* Pt2Ge (P63/mmc): HSE12+SOC cell volume (Z = 2) 92.27 Å³
* CaTaBiO6 (calcium tantalum bismuth oxide) (F-43m): MACE-MPA-0+D3(BJ) (machine-learned potential) cell volume 535.5 Å³, number of atoms in the cell 36, volume per atom 14.87 Å³
* Mg4CdCuO6 (P2/m): PET-OMat-S (machine-learned potential) cell volume (Z = 1) 125.4 Å³
* yttrium monoselenide (R3m): r2SCAN meta-GGA cell volume (hexagonal axes) 290.5 Å³, number of formula units Z 6, volume per atom 24.21 Å³
* MoPt2-type Pt2V: SG4 cell volume (6 atoms) 84.87 Å³, volume per atom 14.15 Å³
* PbFCl-type lanthanum fluorosulfide: r2SCAN+rVV10 cell volume (6 atoms) 113.2 Å³, volume per atom 18.87 Å³
* hcp lithium: SevenNet-l3i5 (machine-learned potential) cell volume (2 atoms) 40.18 Å³
* CrAlCl6 (chromium aluminum chloride) (R-3): HSE12s cell volume (hexagonal axes) 493.2 Å³, number of formula units Z 3
* Re3Te2S2Cl (P-1): GGA-PBE cell volume (Z = 2) 428.0 Å³
* Mn-Sn compound MnSn (P6/mmm): r2SCAN meta-GGA cell volume (6 atoms) 113.8 Å³, volume per atom 18.97 Å³
* SrZrN2 (strontium zirconium nitride) (Imma): MACE-MPA-0 (machine-learned potential) cell volume (Z = 8) 471.5 Å³
* Pd-Cu-Ga compound Pd12Cu6Ga (R-3): r2SCAN meta-GGA cell volume (hexagonal axes, 57 atoms) 791.7 Å³, volume per atom 13.89 Å³
* ordered Mg0.25Cd0.75Se0.75S0.25 (R3m): DFT-LDA cell volume (hexagonal axes, 24 atoms) 618.4 Å³
* Sr-Ca-Pt compound Sr2Ca2Pt3 (R-3m): r2SCAN meta-GGA cell volume (hexagonal axes) 544.1 Å³, number of formula units Z 3, volume per atom 25.91 Å³
* As2S2Se (R-3m): r2SCAN+D3(BJ) cell volume (hexagonal axes, Z = 3) 316.4 Å³
* 2H-tungsten diselenide: optB88-vdW cell volume 129.1 Å³, number of atoms in the cell 6
* AuGaGeSe4 (C2): r2SCAN meta-GGA cell volume (Z = 2) 349.9 Å³
* NaLiMg2F6 (sodium lithium magnesium fluoride) (Immm): r2SCAN meta-GGA cell volume 425.2 Å³, number of formula units Z 4, volume per atom 10.63 Å³
* ordered CdHf0.5Zr0.5N2 (P2/m): PET-OMAD-S (machine-learned potential) cell volume 99.90 Å³, number of atoms in the cell 8
* Pm-Tm-Mg compound PmTmMg2 (Fm-3m): r2SCAN meta-GGA cell volume (Z = 4) 441.6 Å³
* HfScN2 (hafnium scandium nitride) (P4/nmm): r2SCAN meta-GGA cell volume 91.62 Å³, number of formula units Z 2
* Al12CuAg11Se12S12 (P1): r2SCANh cell volume (Z = 1) 1082 Å³
* LuBiO3 (Pnma): r2SCAN meta-GGA cell volume (20 atoms) 288.0 Å³
* LiSe2 (lithium selenide) (Pa-3): DFT-LDA cell volume (Z = 4) 235.4 Å³, volume per atom 19.62 Å³